1. Rb3Ce2PaSe6 [C2/m]: r²SCAN+rVV10 ⟨V_Bader⟩(Rb) 28.8 Å³, ⟨V_Bader⟩(Ce) 22.2 Å³, ⟨V_Bader⟩(Pa) 22.8 Å³, ⟨V_Bader⟩(Se) 39.4 Å³